Calculated properties

When HfSr<sub>2</sub>O<sub>4</sub> (No. 55) is calculated with HSE, the theoretical band-gap energy is 5.03 eV. When C<sub>18</sub>H<sub>26</sub>MgN<sub>8</sub>O<sub>10</sub>S<sub>2</sub> (No. 2) is calculated with r²SCAN+rVV10, the 2p orbital population per C atom (occupied states) is 2.7, the occupied C 2p band center relative to the valence band maximum is -4.70 eV, the 2p orbital population per O atom (occupied states) is 5.0, the occupied O 2p band center relative to the valence band maximum is -3.43 eV, the 2p orbital population per N atom (occupied states) is 3.1 and the occupied N 2p band center relative to the valence band maximum is -4.72 eV.